DFT results

Crystal	Space group	System	Functional	Result
IrPdO4	Cmmm	+2.25% biaxial strain in the (001) plane	HSE06 hybrid DFT	density of states within about 0.2 eV of the Fermi energy 0.122 states/eV per atom; near-EF spin polarization -25.73 %; largest single-site spin moment (m_max) 0.605 μ_B; strain energy Es 13.44 meV/atom; ⟨σ∥⟩ (tension positive) 8.797 GPa
AuLaOS	Cmme	-	r²SCAN shifted to the HSE06 gap	static index of refraction (electronic only) 2.72; high-frequency dielectric constant ε∞ 7.41; 589 nm refractive index 2.97; double refraction at long wavelengths 0.274; birefringence value (Δn) at λ = 589 nm 0.374; threshold energy for direct absorption of 1 per micrometer 1.73 eV
Al2InN4Y	I-4	+3% equibiaxial strain in (001)	r2SCAN meta-GGA	min. optical phonon freq. at Γ (imag. as negative) 174.3 cm^-1
BaNbNiAs2	I-4m2	-	r2SCAN meta-GGA	density 6.54 g cm⁻³
Ge2HgPd8	C2/m	-	r2SCAN meta-GGA	volume per atom 15.7 A^3/atom
Cs2Se4TlV	I-42m	at 0.5 gigapascals	r2SCAN meta-GGA	volumetric change -2.804 %
C14H24N2NiO15P4	C2/c	at 1 gigapascals	PBEsol+DMFT	largest screened d-shell local moment in the paramagnetic phase 1.839 μ_B; largest unscreened (instantaneous) d-shell local moment 1.885 μ_B
Ba3MnO9Sn2	P-3m1	-	r²SCAN+U	vibrational free energy F_vib at T = 50 K 55 meV/atom; vibrational free energy F_vib at T = 100 K 53 meV/atom; vibrational free energy F_vib at T = 200 K 43 meV/atom; vibrational free energy F_vib at T = 298 K 24 meV/atom; vibrational free energy F_vib at T = 600 K -74 meV/atom; vibrational free energy F_vib at T = 1000 K -259 meV/atom